First-principles data

Calculations on CaZrSi (space group P4/nmm, no. 129) with r²SCAN yield a mass per unit volume of 3.60 g cm⁻³, an energy above the lowest-energy combination of other phases of 179 meV per atom, an atomisation energy per atom of 4.67 eV/atom and a density of states at the Fermi energy of 0.94 per eV per atom. Calculations on ZrIn₄ (space group Cmcm, no. 63) with r²SCAN yield a mass per unit volume of 7.96 g cm⁻³, an atomisation energy per atom of 3.25 eV/atom and a density of states at the Fermi energy of 0.59 per eV per atom. With PBE, we obtain for Na₂LiCuS₂ (space group Ibam, no. 72) a mass per unit volume of 2.89 g cm⁻³, an energy above the lowest-energy combination of other phases of 30 meV per atom and an atomisation energy per atom of 3.17 eV/atom. With PBEsol, we obtain for ZrRuN (space group P4/nmm, no. 129) a mass per unit volume of 8.368 g cm⁻³, a mean nearest-neighbour distance of 2.117 Å, a lattice parameter a of 3.002 Å, a unit cell dimension c of 9.084 Å and an avg. NN distance at the Ru site (5 neighbors) of 2.146 Å. With r²SCAN, we obtain for NaScTiF₆ (space group P-31c, no. 163) a mass per unit volume of 3.11 g cm⁻³, an energy above the lowest-energy combination of other phases of 79 meV per atom and an atomisation energy per atom of 5.26 eV/atom. Calculations on WReP (space group Pnma, no. 62) with r²SCAN yield a mass per unit volume of 15.81 g cm⁻³, an energy above the lowest-energy combination of other phases of 187 meV per atom, an atomisation energy per atom of 6.41 eV/atom and a density of states at the Fermi energy of 0.46 per eV per atom. With r²SCAN, we obtain for LiTi₂V₂O₆ (space group C2, no. 5) a mass per unit volume of 4.67 g cm⁻³, an energy above the lowest-energy combination of other phases of 18 meV per atom, an atomisation energy per atom of 6.20 eV/atom and a density of states at the Fermi energy of 0.04 per eV per atom. Calculations on CaPd4In3 (space group Im-3m) with PBE yield a mass per unit volume of 8.97 g cm⁻³, an energy above the lowest-energy combination of other phases of 22 meV per atom, an atomisation energy per atom of 3.53 eV/atom and a density of states at the Fermi energy of 0.45 per eV per atom. Calculations on CdXe₂Br₂ (space group P-3m1, no. 164) with r2SCAN+D4 yield a mass per unit volume of 4.47 g cm⁻³ and an energy above the lowest-energy combination of other phases of 17 meV per atom. Calculations on Tc₄Rh₃B₄ (space group Fmmm, no. 69) with r²SCAN yield a mass per unit volume of 9.88 g cm⁻³, an energy above the lowest-energy combination of other phases of 239 meV per atom, an atomisation energy per atom of 6.15 eV/atom and a density of states at the Fermi energy of 0.65 per eV per atom. With r²SCAN, we obtain for Th₂CuGa₆ (space group Fm-3m, no. 225) a mass per unit volume of 8.90 g cm⁻³, an energy above the lowest-energy combination of other phases of 73 meV per atom, an atomisation energy per atom of 4.11 eV/atom and a density of states at the Fermi energy of 0.40 per eV per atom. With r2SCAN+rVV10, we obtain for CuMgAsSe₄ (space group I-4, no. 82) a mass per unit volume of 4.77 g cm⁻³, an energy above the lowest-energy combination of other phases of 92 meV per atom and an atomisation energy per atom of 3.27 eV/atom. Calculations on Zr₆TiFe₁₄Co₈ (space group Fm-3m, no. 225) with r²SCAN yield a mass per unit volume of 7.70 g cm⁻³, an energy above the lowest-energy combination of other phases of 57 meV per atom, an atomisation energy per atom of 5.07 eV/atom and a density of states at the Fermi energy of 1.02 per eV per atom. With r²SCAN, we obtain for Zr₅Nb₃Cd₂Al₄ (space group Pmm2, no. 25) a mass per unit volume of 6.64 g cm⁻³, an energy above the lowest-energy combination of other phases of 45 meV per atom, an atomisation energy per atom of 4.91 eV/atom and a density of states at the Fermi energy of 0.45 per eV per atom. Calculations on K₃B₆O₁₀Cl (space group R3m, no. 160) with r²SCAN yield a mass per unit volume of 2.42 g cm⁻³, an energy above the lowest-energy combination of other phases of -13 meV per atom and an atomisation energy per atom of 6.03 eV/atom. As measured, K3B6O10Cl (R3m) has a density of 2.428 g/cm³ (calculated from X-ray cell, X-ray diffraction). Calculations on Mn₂CrCl₆ (space group Pnnm, no. 58) with r2SCAN+U+rVV10 yield a mass per unit volume of 3.13 g cm⁻³ and an energy above the lowest-energy combination of other phases of 20 meV per atom. Calculations on VO₂F (space group Cc, no. 9) with r2SCAN+U+rVV10 yield a mass per unit volume of 3.66 g cm⁻³ and an energy above the lowest-energy combination of other phases of 52 meV per atom. Calculations on LiBa6SbN2 (space group P-6m2) with r2SCAN+rVV10 yield a mass per unit volume of 4.67 g cm⁻³, an energy above the lowest-energy combination of other phases of 46 meV per atom, an atomisation energy per atom of 3.46 eV/atom and a density of states at the Fermi energy of 0.40 per eV per atom. With r2SCAN+U+rVV10, we obtain for MnRe2O8 (space group C2/m) a mass per unit volume of 5.78 g cm⁻³ and an energy above the lowest-energy combination of other phases of -62 meV per atom. Experimentally, MnRe2O8 (phase not stated) has a density of 5.12 g/cm³. Calculations on TaNiBe (space group Cmcm, no. 63) with r²SCAN yield a mass per unit volume of 11.49 g cm⁻³, an atomisation energy per atom of 5.76 eV/atom and a density of states at the Fermi energy of 0.674 per eV per atom. With optB86b-vdW, we obtain for Mg2OCl2 (space group R-3m) a mass per unit volume of 2.78 g cm⁻³. With r2SCAN+rVV10, we obtain for beta-Mg₂P₂O₇ a mass per unit volume of 3.18 g cm⁻³, an energy above the lowest-energy combination of other phases of -24 meV per atom and an atomisation energy per atom of 5.60 eV/atom. Experimentally, Mg2P2O7 (monoclinic, P21/c) has a density of 3.058 g/cm³. With r²SCAN, we obtain for TlCu2TiF9 (space group Cmm2) a mass per unit volume of 4.76 g cm⁻³, an energy above the lowest-energy combination of other phases of 58 meV per atom and an atomisation energy per atom of 4.26 eV/atom. Calculations on Li4HgO3 (space group P-1) with r²SCAN yield a mass per unit volume of 5.52 g cm⁻³, an energy above the lowest-energy combination of other phases of 74 meV per atom and an atomisation energy per atom of 3.51 eV/atom. Calculations on La₈I₄Br₃ (space group P-6m2, no. 187) with r²SCAN yield a mass per unit volume of 6.22 g cm⁻³ and an atomisation energy per atom of 3.92 eV/atom. With r²SCAN, we obtain for U₃SbO₄ (space group P4/mmm, no. 123) a mass per unit volume of 10.80 g cm⁻³, an atomisation energy per atom of 6.76 eV/atom and a density of states at the Fermi energy of 0.45 per eV per atom. Calculations on Ti2FeIr (space group Fm-3m) with r²SCAN yield a mass per unit volume of 10.03 g cm⁻³, an energy above the lowest-energy combination of other phases of -55 meV per atom, an atomisation energy per atom of 5.96 eV/atom and a density of states at the Fermi energy of 0.48 per eV per atom. With r2SCAN+U, we obtain for Tl₂NiMnO₆ (space group R3, no. 146) a mass per unit volume of 8.72 g cm⁻³ and an energy above the lowest-energy combination of other phases of 74 meV per atom. With r²SCAN, we obtain for BaZnF₄ (space group I4₁/a, no. 88) a mass per unit volume of 4.64 g cm⁻³, an energy above the lowest-energy combination of other phases of 47 meV per atom and an atomisation energy per atom of 4.53 eV/atom. Calculations on VO(AsO₄) (space group Cc, no. 9) with r2SCAN+U yield a mass per unit volume of 3.72 g cm⁻³ and an energy above the lowest-energy combination of other phases of 14 meV per atom. Calculations on YRh₂Si (space group R-3m, no. 166) with PBE yield a mass per unit volume of 7.98 g cm⁻³, an energy above the lowest-energy combination of other phases of 13 meV per atom, an atomisation energy per atom of 6.07 eV/atom and a density of states at the Fermi energy of 0.49 per eV per atom. With r2SCAN+rVV10, we obtain for PaOCl₃ (space group C2/m, no. 12) a mass per unit volume of 4.61 g cm⁻³, an energy above the lowest-energy combination of other phases of -17 meV per atom and an atomisation energy per atom of 5.41 eV/atom.